Simulation summary

Within r2SCAN, SnCuO2 (space group P21/m) is found to have a unit cell volume of 104.6 Å³, a number of formula units Z of 2 and a volume per atom of 13.08 Å³.
face-centered cubic potassium was studied in AM05, where its unit-cell volume (4 atoms) equals 296.8 Å³ and its volume per atom equals 74.20 Å³.
Mg6SSeTe4 (space group P3m1) was studied in SevenNet-l3i5+D3(BJ) (machine-learned potential), where its unit cell volume (Z = 1) equals 356.7 Å³ and its volume per atom equals 29.73 Å³.
Mg4Ag3In2 (space group C2/m) was studied in r2SCAN, where its volume of the unit cell (Z = 2) equals 354.8 Å³.